Calculated properties

TaBe2 (Fd-3m) by Eliashberg theory (on r2SCAN's linear response, with PBEsol's spin-orbit correction) → Sommerfeld coefficient γ in r2SCAN, with any correction for spin-orbit coupling 3.68 mJ/(mol K²), superconducting temperature by anisotropic Eliashberg theory in r2SCAN, with any correction for spin-orbit coupling 0.0 K, electron-phonon coupling λ 0.30, superconducting temperature by isotropic Eliashberg theory 0.0 K, product of λ and the phonons' mean square energy in r2SCAN, with any correction for spin-orbit coupling 385 meV², logarithmic mean energy of the phonons that couple in r2SCAN, with any correction for spin-orbit coupling 23.4 meV
Ir7Ni (Fm-3m) by r2SCAN meta-GGA → density of states within about 0.4 eV of the Fermi level 0.857 states/eV per atom, spin polarisation near the Fermi level -10.64 %, largest spin moment on one atom 1.145 μB
SnCuPt$_{6}$ (P4/mmm, No. 123) by r2SCAN meta-GGA → states at Fermi level with spin-orbit coupling 1.00 per eV per atom
Be$_{2}$Y$_{2}$SiO$_{7}$ (P2$_{1}$, No. 4) by r2SCAN meta-GGA → formation energy -3.39 eV per atom
Zn$_{4}$Cu$_{4}$Hf(100) surface (I4/mmm, No. 139), t$_{film}$ = 16.8 Å by r2SCAN meta-GGA → mean distance to the nearest neighbour 2.567 Å, distance between the film's outermost nuclei 15.61 Å, shortest distance between two atoms 2.498 Å
NiV$_{4}$B$_{4}$(010) surface (Immm, No. 71), spin-unpolarized by DFT (PBEsol) → surface energy 3.27 J/m²
PbSr$_{3}$Cl$_{8}$ (I4/mmm, No. 139) by r2SCAN+rVV10 → distance to the next valence band 0.32 eV
cubic AgBr(100) deposited on cubic SrTiO$_{3}$(100) by r2SCAN+rVV10 → work of separation 0.912 J/m², shortest distance across 2.35 Å, interface dipole 2.23 eV
NpTe (Fm-3m), (110) surface, 10.8 Å film by DFT-LDA → work function 3.29 eV
V$_{4}$Mn$_{2}$MgO$_{12}$ (C2, No. 5) by r2SCAN+U → log moment slope with log volume 0.14, hydrostatic bulk modulus 81.2 GPa
antiperovskite SnSr$_{3}$O (Pm-3m, No. 221) by LDA (VWN) → calculated band gap 0.00 eV
Tm$_{2}$O$_{2}$S (P-3m1, No. 164) by r2SCAN meta-GGA → rms displacement at 298 K (Tm, c) 0.061 Å, rms displacement at 298 K (Tm, perpendicular to c) 0.060 Å, rms displacement at 298 K (O, c) 0.069 Å, rms displacement at 298 K (O, perpendicular to c) 0.071 Å, rms displacement at 298 K (S, c) 0.067 Å, rms displacement at 298 K (S, perpendicular to c) 0.073 Å
Al$_{4}$PtSr (Cmcm, No. 63) by r2SCAN meta-GGA → absorption of a small sphere in water (400 to 700 nm) 17 μm²/μm³, absorption of a small sphere in water (700 to 1350 nm) 4.3 μm²/μm³
Ge$_{2}$HfO$_{4}$ (P4$_{2}$/mbc, No. 135) by HSE06 hybrid DFT → calculated smallest direct gap 2.849 eV
GaRu$_{3}$Nb$_{2}$ (P4/mmm, No. 123) by r2SCAN meta-GGA → volume 15.0 Å³ per atom
YbTl$_{2}$Cl$_{4}$ (I4/mmm, No. 139) by r2SCAN meta-GGA → lowest optical phonon at the zone centre (negative if imaginary) -30.82 cm⁻¹